Simulation summary

crystal  space group  functional  unit cell volume (20 atoms) [Å³]  volume per atom [Å³]
Hg2Pb3S4Se  I-4m2  MACE-MPA-0 (machine-learned potential)  664.0  33.20